Computed values

Cr5Sb4 (I4/m) by r2SCAN => number of 3d electrons per chromium atom in filled states 5.0, barycentre of the filled part of the Cr 3d band referenced to the Fermi energy -1.95 eV, number of 5s electrons per antimony atom in filled states 1.7, barycentre of the filled part of the Sb 5s band referenced to the Fermi energy -9.25 eV, number of 5p electrons per antimony atom in filled states 3.6, barycentre of the filled part of the Sb 5p band referenced to the Fermi energy -2.80 eV
orthorhombic Y₂CuSi₃ (Fmmm) by r2SCAN => number of 4d electrons per yttrium atom in filled states 2.3, barycentre of the filled part of the Y 4d band referenced to the Fermi energy -2.59 eV, number of 3d electrons per copper atom in filled states 9.7, barycentre of the filled part of the Cu 3d band referenced to the Fermi energy -4.10 eV, number of 3p electrons per silicon atom in filled states 3.1, barycentre of the filled part of the Si 3p band referenced to the Fermi energy -3.75 eV
orthorhombic La₆MgZn₅ (Immm) by r2SCAN => number of 5d electrons per lanthanum atom in filled states 2.7, barycentre of the filled part of the La 5d band referenced to the Fermi energy -1.47 eV, number of 4f electrons per lanthanum atom in filled states 0.1, barycentre of the filled part of the La 4f band referenced to the Fermi energy -0.87 eV, number of 3d electrons per zinc atom in filled states 9.9, barycentre of the filled part of the Zn 3d band referenced to the Fermi energy -7.15 eV
rhombohedral Cs₂BiCu₃F₁₂ (R3̄m) by r2SCAN+U => number of 5p electrons per cesium atom in filled states 6.0, occupied Cs 5p band center relative to the valence band maximum -6.37 eV, number of 6s electrons per bismuth atom in filled states 1.5, occupied Bi 6s band center relative to the valence band maximum -8.14 eV, number of 6p electrons per bismuth atom in filled states 0.9, occupied Bi 6p band center relative to the valence band maximum -4.98 eV
rhombohedral LaMgPtAu (R3m) by r2SCAN => number of 5d electrons per gold atom in filled states 9.6, barycentre of the filled part of the Au 5d band referenced to the Fermi energy -5.17 eV
orthorhombic Ni₈Sn₂Sb (Immm) by r2SCAN => number of 5s electrons per antimony atom in filled states 1.6, barycentre of the filled part of the Sb 5s band referenced to the Fermi energy -11.17 eV, number of 5p electrons per antimony atom in filled states 3.6, barycentre of the filled part of the Sb 5p band referenced to the Fermi energy -5.30 eV
orthorhombic Ba₄Ag₃Al (Pmm2) by r2SCAN => number of 5p electrons per barium atom in filled states 6.0, barycentre of the filled part of the Ba 5p band referenced to the Fermi energy -14.43 eV, number of 4d electrons per silver atom in filled states 9.9, barycentre of the filled part of the Ag 4d band referenced to the Fermi energy -4.98 eV, number of 3p electrons per aluminum atom in filled states 3.0, barycentre of the filled part of the Al 3p band referenced to the Fermi energy -1.16 eV
Ba2Zn2As2O (C2/m) by r2SCAN => number of 5p electrons per barium atom in filled states 5.9, occupied Ba 5p band center relative to the valence band maximum -13.28 eV, number of 3d electrons per zinc atom in filled states 10, occupied Zn 3d band center relative to the valence band maximum -6.87 eV, number of 4s electrons per arsenic atom in filled states 1.8, occupied As 4s band center relative to the valence band maximum -10.16 eV
Cd(XeF2)(BF4)2 (P21/c) by r2SCAN+rVV10 => number of 4d electrons per cadmium atom in filled states 10, occupied Cd 4d band center relative to the valence band maximum -5.47 eV, number of 2p electrons per boron atom in filled states 0.8, occupied B 2p band center relative to the valence band maximum -5.45 eV, number of 5p electrons per xenon atom in filled states 4.6, occupied Xe 5p band center relative to the valence band maximum -2.02 eV
SrIrGaSn (R3m) by r2SCAN => number of 5d electrons per iridium atom in filled states 8.3, barycentre of the filled part of the Ir 5d band referenced to the Fermi energy -2.45 eV, number of 4s electrons per gallium atom in filled states 1.3, barycentre of the filled part of the Ga 4s band referenced to the Fermi energy -6.57 eV, number of 4p electrons per gallium atom in filled states 2.3, barycentre of the filled part of the Ga 4p band referenced to the Fermi energy -3.07 eV
tetragonal CaYRh₂ (P4/mmm) by r2SCAN => number of 4d electrons per yttrium atom in filled states 2.0, barycentre of the filled part of the Y 4d band referenced to the Fermi energy -2.33 eV, number of 4d electrons per rhodium atom in filled states 8.7, barycentre of the filled part of the Rh 4d band referenced to the Fermi energy -1.93 eV
GeSi2As3 (C2/m) by r2SCAN+rVV10 => number of 4s electrons per germanium atom in filled states 1.3, occupied Ge 4s band center relative to the valence band maximum -9.29 eV, number of 4p electrons per germanium atom in filled states 2.5, number of 3p electrons per silicon atom in filled states 2.5, number of 4s electrons per arsenic atom in filled states 1.7, occupied As 4s band center relative to the valence band maximum -10.67 eV